Simulation summary

[r²SCAN with HSE06 band edges] Hf2N2O (P1, triclinic), vacant oxygen site (Va_O), crystallographic site 1a located at 0.56, 0.03, 0.78 (remark: further charges may be stable): 0–0 transition energy for hole capture starting from charge state +1 = 1.63 eV, Franck–Condon shift for hole capture at charge +1 = 0.72 eV, mean phonon energy ħω for hole capture at q = +1 = 46 meV, lower bound on the electron–phonon coupling strength (Huang–Rhys S) for hole capture at defect charge +1 = 15.7, classical NMP hole-capture barrier (initial charge state +1) = 0.29 eV, emission peak energy for radiative hole capture in charge state +1 = 0.92 eV
[r²SCAN with HSE06 band edges] Ba2O6SrW (C2/m, monoclinic), hydrogen interstitial (H_i): 0–0 transition energy for hole capture starting from charge state 0 = 3.79 eV, Franck–Condon shift for hole capture at charge 0 = 0.96 eV, mean phonon energy ħω for hole capture at q = 0 = 79 meV, classical NMP hole-capture barrier (initial charge state 0) = 2.07 eV, emission peak energy for radiative hole capture in charge state 0 = 2.83 eV, emission FWHM at 300 K for hole capture in charge state 0 = 0.68 eV
[r²SCAN with HSE06 band edges] calcium pyrotantalate (C2/m, monoclinic), titanium at the tantalum position (Ti_Ta) (remark: further charges may be stable): zero-phonon line for electron capture in charge state 0 = 4.95 eV, relaxation energy for electron capture in charge state 0 = 1.03 eV, average phonon energy for electron capture in charge state 0 = 65 meV, lower bound on the HR factor for electron capture at charge 0 = 15.9, classical barrier for nonradiative electron capture in the 0 charge state = 3.76 eV, photoluminescence peak energy for radiative recombination of a conduction-band electron with the defect in charge state 0 = 3.93 eV
[r²SCAN+rVV10 with HSE06 band edges] silicon(IV) selenide (I-42d, tetragonal), boron at the silicon position (B_Si) (remark: further charges may be stable): zero-phonon line for electron capture in charge state 0 = 2.42 eV, relaxation energy for electron capture in charge state 0 = 0.50 eV, average phonon energy for electron capture in charge state 0 = 36 meV, lower bound on the HR factor for electron capture at charge 0 = 13.7, classical barrier for nonradiative electron capture in the 0 charge state = 1.84 eV, photoluminescence peak energy for radiative recombination of a conduction-band electron with the defect in charge state 0 = 1.92 eV
[r²SCAN with HSE06 band edges] BIT (Pc, monoclinic), oxygen self-interstitial (O_i) (remark: further charges may be stable): 0–0 transition energy for hole capture starting from charge state -1 = 2.14 eV, Franck–Condon shift for hole capture at charge -1 = 1.96 eV
[r²SCAN+rVV10 with HSE06 band edges] KNdS2 (R-3m, rhombohedral), magnesium at the neodymium position (Mg_Nd) (remark: further charges may be stable): zero-phonon line for electron capture in charge state 0 = 2.39 eV, relaxation energy for electron capture in charge state 0 = 0.98 eV, average phonon energy for electron capture in charge state 0 = 24 meV, lower bound on the HR factor for electron capture at charge 0 = 40.2, classical barrier for nonradiative electron capture in the 0 charge state = 0.50 eV, photoluminescence peak energy for radiative recombination of a conduction-band electron with the defect in charge state 0 = 1.40 eV
[DFT-HSE06] ZnInGaO4 (R3m), Bi on Zn's site (remark: further charges may be stable): zero-phonon line for electron capture in charge state +2 = 1.96 eV, relaxation energy for electron capture in charge state +2 = 0.80 eV, average phonon energy for electron capture in charge state +2 = 67 meV, lower bound on the HR factor for electron capture at charge +2 = 12.0, classical barrier for nonradiative electron capture in the +2 charge state = 0.41 eV, photoluminescence peak energy for radiative recombination of a conduction-band electron with the defect in charge state +2 = 1.15 eV
[r²SCAN with HSE06 band edges] barium digermanate (Cmce, orthorhombic), cobalt at the germanium position (Co_Ge), at (0, 0.17, 0.82), Wyckoff 8f: 0–0 transition energy for hole capture starting from charge state -1 = 2.04 eV, Franck–Condon shift for hole capture at charge -1 = 0.69 eV, mean phonon energy ħω for hole capture at q = -1 = 64 meV, lower bound on the electron–phonon coupling strength (Huang–Rhys S) for hole capture at defect charge -1 = 10.7, classical NMP hole-capture barrier (initial charge state -1) = 0.67 eV, emission peak energy for radiative hole capture in charge state -1 = 1.35 eV
[r²SCAN with HSE06 band edges] ErFMoO4 (P21/c, monoclinic), sulfur at the fluorine position (S_F) (remark: further charges may be stable): 0–0 transition energy for hole capture starting from charge state -1 = 3.13 eV, Franck–Condon shift for hole capture at charge -1 = 1.15 eV, mean phonon energy ħω for hole capture at q = -1 = 46 meV, lower bound on the electron–phonon coupling strength (Huang–Rhys S) for hole capture at defect charge -1 = 25.2, classical NMP hole-capture barrier (initial charge state -1) = 0.85 eV, emission peak energy for radiative hole capture in charge state -1 = 1.98 eV
[r²SCAN+rVV10 with HSE06 band edges] beta-germanium disulphide, gallium at the germanium position (Ga_Ge), 4e (0.17, 0.69, 0.78): zero-phonon line for electron capture in charge state 0 = 2.45 eV, relaxation energy for electron capture in charge state 0 = 0.56 eV, average phonon energy for electron capture in charge state 0 = 30 meV, lower bound on the HR factor for electron capture at charge 0 = 18.3, classical barrier for nonradiative electron capture in the 0 charge state = 1.61 eV, photoluminescence peak energy for radiative recombination of a conduction-band electron with the defect in charge state 0 = 1.89 eV
[r²SCAN+rVV10 with HSE06 band edges] ordered CdSe0.5S0.5 (P-4m2, tetragonal), selenium self-interstitial (Se_i): zero-phonon line for electron capture in charge state +1 = 1.26 eV, relaxation energy for electron capture in charge state +1 = 0.40 eV, average phonon energy for electron capture in charge state +1 = 24 meV, lower bound on the HR factor for electron capture at charge +1 = 16.3, classical barrier for nonradiative electron capture in the +1 charge state = 0.47 eV, photoluminescence peak energy for radiative recombination of a conduction-band electron with the defect in charge state +1 = 0.86 eV
[r²SCAN with HSE06 band edges] Bi2Te2O5(TeO3)2 (P21/c), Sn on Bi's site, site 4e at 0.14 0.12 0.08: zero-phonon line for electron capture in charge state 0 = 2.17 eV, relaxation energy for electron capture in charge state 0 = 1.25 eV, average phonon energy for electron capture in charge state 0 = 46 meV, classical barrier for nonradiative electron capture in the 0 charge state = 0.17 eV, photoluminescence peak energy for radiative recombination of a conduction-band electron with the defect in charge state 0 = 0.92 eV, emission FWHM at 300 K for electron capture in charge state 0 = 0.67 eV